First-principles data

Crystal	Symmetry	Theory	Result
NaHCl2	P63/mmc	rev-vdW-DF2	unit cell volume (Z = 2) 189.1 Å³
Ba4RuCrO8	P4/mmm	PBE+U	unit cell volume (14 atoms) 216.6 Å³; volume per atom 15.47 Å³
K2HgO2	I4/mmm	PBEsol	volume of the conventional unit cell (Z = 2) 211.3 Å³; volume per atom 21.13 Å³
Na2AlH5	P4/mmm	r2SCAN	unit cell volume (Z = 1) 95.41 Å³
CdGa2S4	Fd-3m	MACE-MPA-0+D3(BJ) (machine-learned potential)	unit cell volume (Z = 8) 1110 Å³; volume per atom 19.82 Å³
PbGe	F-43m	LDA	conventional cell volume (8 atoms) 234.6 Å³
Ag6SiO4(SO4)	I41/amd	r2SCAN+rVV10	conventional cell volume (Z = 4) 851.2 Å³
Ca2PdPt2Be	P21/m	r2SCAN	cell volume 221.3 Å³; number of formula units Z 2; volume per atom 18.44 Å³
Cs2CuAuC4	P4/mmm	LDA	unit cell volume 206.8 Å³; number of atoms in the cell 8
Na3SbO3	I-43m	r2SCAN	cell volume V 847.8 Å³; number of atoms in the cell 56; volume per atom 15.14 Å³
Sc3InGa2N6	P2/m	PBEsol	unit-cell volume (12 atoms) 130.6 Å³
NaLi2MoO4	P-42c	PBEsol	unit-cell volume (Z = 2) 198.5 Å³